Calculated properties

Compound & Space group & Case & Method & Conduction-band effective mass [m_0] \\
\hline
Tl2SmErS4 & P2/m & - & r²SCAN+rVV10 & 0.98 \\
Al$_{2}$SiO$_{5}$ & #63 & lattice fixed to that of Al$_{2}$TiO$_{5}$ & r2SCAN & 0.38 \\
Sr$_{2}$ZrTiO$_{6}$ & #87 & - & r2SCAN & 0.86 \\
Mg$_{2}$Al$_{3}$VS$_{8}$ & #166 & - & r2SCAN & 4.30 \\
Li$_{2}$Mn$_{3}$PuS$_{6}$ & #12 & - & r2SCAN & 5.10 \\
RbSr2Nb3O10 & P4/mmm & - & r2SCAN & 0.45 \\
SrLiAs & P63/mmc & - & vdW-DF-C09 & 0.37 \\
RbTlIn$_{2}$Br$_{4}$ & #10 & - & r²SCAN+rVV10 & 0.37 \\